First-principles data

* Mg₂Ge₃O₈ (C2/m): r2SCAN modulus of rigidity (G) 64.7 GPa, elastic modulus 171 GPa, Poisson's ratio (μ) 0.32, density ρ 4.88 g/cm³, hydrostatic bulk modulus 158 GPa, universal elastic anisotropy index 4.1
* SrMg2H6 (P4/mmm): r2SCAN modulus of rigidity (G) 26 GPa, elastic modulus 65 GPa